Calculated properties

DFT (PBEsol) predicts that Al4InN5 (space group Imm2) has a cell volume V of 226.7 Å³ and a number of atoms in the cell of 20.
r²SCAN+D3(BJ) gives Sb3AsS6 (space group Pmc21) a cell volume V (Z = 2) of 478.0 Å³.
r2SCAN meta-GGA gives NiTa5 (space group Cmmm) a cell volume V of 201.8 Å³ and a number of atoms in the cell of 12.
PET-OMat-S (machine-learned potential) predicts that AlPd2Mg (space group P4/mmm) has a cell volume V of 61.74 Å³ and a number of formula units Z of 1.
MS0 predicts that AlGa5In2P8 (space group P3m1) has a cell volume V of 348.8 Å³ and a number of atoms in the cell of 16.
HSE06 hybrid DFT predicts that B1 SrS has a cell volume V (8 atoms) of 219.8 Å³.
r2SCAN meta-GGA gives Au2Ir2RhSc (space group C2/m) a cell volume V (Z = 8) of 760.3 Å³.
SevenNet-l3i5 (machine-learned potential) gives In5GaAl2P6As2 (space group Cm) a cell volume V (32 atoms) of 796.2 Å³.
WC predicts that rock-salt GeSe (space group Fm-3m) has a cell volume V (Z = 4) of 172.7 Å³ and a volume per atom of 21.59 Å³.
r2SCAN meta-GGA gives Cu2PbO4 (space group I41/a) a cell volume V of 334.0 Å³ and a number of formula units Z of 4.
DFT (PBEsol) predicts that IrTi5 (space group Cmmm) has a cell volume V (12 atoms) of 186.3 Å³.
r2SCAN meta-GGA predicts that L12 FePt3 (space group Pm-3m) (remark: not the ground state) has a cell volume V (4 atoms) of 58.83 Å³ and a volume per atom of 14.71 Å³.